First-principles data

FeNi$_2$HgN (P4/mmm), same cell size and shape as FeNi$_2$ZnN by DFT-PBEsol → mean density of states in a window of roughly ±0.2 eV centred on E$_F$ 0.846 states/eV per atom, spin polarisation in the vicinity of the Fermi level -20.33 %, largest local magnetic moment (spin contribution) 1.627 Bohr magnetons